Computed values

compound, space group, theory, result
Nb2S3Se, P3m1, GFN1-xTB (tight binding), conventional cell volume 99.02 Å³; number of formula units Z 1
LaPd2Ga3, P6/mmm, CHGNet 0.3.0 (machine-learned potential), unit cell volume (Z = 1) 113.4 Å³
CsLaZnTe3, Cmcm, DFT-r2SCAN, cell volume (24 atoms) 954.0 Å³; volume per atom 39.75 Å³
defect chalcopyrite cadmium gallium telluride, -, DFT-PBE, volume of the conventional unit cell 471.3 Å³; number of atoms in the cell 14
B8 beryllium telluride, -, DFT-PBEsol, conventional cell volume (Z = 2) 74.82 Å³; volume per atom 18.70 Å³
Rh2VAl, Fm-3m, PET-OMat-S (machine-learned potential), unit-cell volume (16 atoms) 221.8 Å³; volume per atom 13.86 Å³
Na2SrPaS4, I-4m2, r2SCAN+rVV10, unit cell volume 389.0 Å³; number of atoms in the cell 16
K3PdIn2O6, C2/m, DFT-r2SCAN, volume of the unit cell 339.8 Å³; number of atoms in the cell 24; volume per atom 14.16 Å³
Ca2LuSbO6, R-3, DFT-HSE06, cell volume V (hexagonal axes) 392.1 Å³; number of formula units Z 3; volume per atom 13.07 Å³
NaTi6Mn2O13, R-3, PBE+U, "conventional cell volume (hexagonal axes, 66 atoms) 780.8 Å³; volume per atom 11.83 Å³"
ScCoRh2C, P4/mmm, DFT-r2SCAN, unit cell volume (5 atoms) 63.30 Å³
InB4NAs4, R3m, DFT-PBEsol, cell volume V (hexagonal axes) 421.1 Å³; number of formula units Z 3